DFT results

r2SCAN+U predicts that CuCrAsO6 (P42nm) has a mean local plus induced spin moment per Cu atom of 2 Bohr magnetons and a mean local plus induced spin moment per Cr atom of 2 Bohr magnetons. r2SCAN with spin–orbit coupling predicts that holes in YAgTe2 (P-421m) (remark: The undoped crystal's own electrons and holes change the coefficient by 10 μV/K or more up to 10¹⁸ per cm³ at 900 K, and the second set's often at heavier doping and lower temperature too. Those values hang on the gap, and on giving electrons and holes the same relaxation time. r2SCAN usually makes a gap too narrow. HSE06 gives these bands a gap of 1.38 eV) has a (S²σ/τ)_max at room temperature subject to abs(S) ≥ 100 μV/K of 6.0 ×10¹⁰ W/(m K² s) and a (S²σ/τ)_max at T = 600 K subject to abs(S) ≥ 100 μV/K of 21 ×10¹⁰ W/(m K² s). MPB, on r2SCAN with the gap of HSE06 gives PbSnO4 (P3121) a min. wavelength for anomalous dispersion (negative β2) in a waveguide of 1086 nm. r2SCAN+rVV10 gives a disordered solid solution of Mo0.625Cr0.375Te2 (P6_3/mmc) a mixing enthalpy of 31.1 meV atom⁻¹, a regular solution parameter Ω of 0.398 eV per shared site, a net spin magnetic moment per atom of 0.00 Bohr magnetons per atom, a volumetric mass density of 7.16 g/cm3 and a departure of the cell volume from Vegard's law (positive if larger) of 0.0 %. HSE06 predicts that TiRu2P2 (titanium ruthenium phosphide) (I4/mmm) (remark: doubtful: it includes the strain energy of another functional's geometry) has a formation energy per atom of -0.84 eV per atom. r2SCAN+U predicts that betaII-Li2MnSiO4 (300 K) has a 50% quantile of the κL-weighted phonon frequency distribution for a 100 nm grain size of 93 cm^-1 and a 90% quantile of the κL-weighted phonon frequency distribution for a 100 nm grain size of 230 cm^-1. r2SCAN+rVV10 predicts that GeTeSe (Pmm2) has a formation energy per atom of -0.10 eV per atom. HSE06 gives LaYF6 (P42/m) a high-frequency dielectric constant of 2.36, an index of refraction (n) of 1.54, a birefringence δ of 0.005, a sub-gap reflectivity R of 0.045 and an optical polarizability of 8.68 Å³ per formula unit. r2SCAN predicts that the Ce-Mg-Ni compound CeMgNi4 (F-43m) has a centroid of the Ce-projected phonon DOS of 114 cm^-1, a centroid of the Mg-projected phonon DOS of 235 cm^-1 and a centroid of the Ni-projected phonon DOS of 176 cm^-1. HSE06 predicts that alpha-Sm2S3 (Pnma) (no spin) has a formation energy per atom of -2.33 eV per atom. In the lab, Sm2S3 (phase not stated) shows a formation enthalpy of -1058 kJ/mol (298.15 K). r2SCAN+rVV10 predicts that HgZnGeS4 (I-4) has a volumetric mass density of 5.04 g/cm3 and a crystal binding energy relative to isolated atoms of 3.18 eV per atom. r2SCAN gives the Nb-Co-Rh compound NbCoRh (Cmcm) a Nb 4d PDOS at EF (states/eV/Nb atom) of 0.64, a Co 3d PDOS at EF (states/eV/Co atom) of 0.87 and a Rh 4d PDOS at EF (states/eV/Rh atom) of 0.57. r2SCAN+U gives LaMnSbO6 (P312) (300 K) a lattice thermal conductivity along the a axis within a single 100 nm grain of 6.4 W/m-K, a single-grain lattice thermal conductivity κl (b axis, 100 nm grain) of 6.4 W/m-K and a single-grain lattice thermal conductivity κl (c axis, 100 nm grain) of 5.0 W/m-K. r2SCAN gives Na3BiO4 (P2/c) (at 300 K) a phonon frequency at which cumulative κ_lat reaches 50% of the total of 52 cm^-1 and a phonon frequency at which cumulative κ_lat reaches 90% of the total of 260 cm^-1. r2SCAN predicts that Ga8Al7Ge2SiAs14 (Fmm2) has a formation energy per atom of -0.44 eV per atom. r2SCAN+rVV10 predicts that Ba2ScAlS5 (barium scandium aluminum sulfide) (Cmc2_1) has an average Bader charge of Ba of 1.48 e, an average Bader charge of Sc of 1.87 e, an average Bader charge of Al of 2.33 e and an average Bader charge of S of -1.43 e.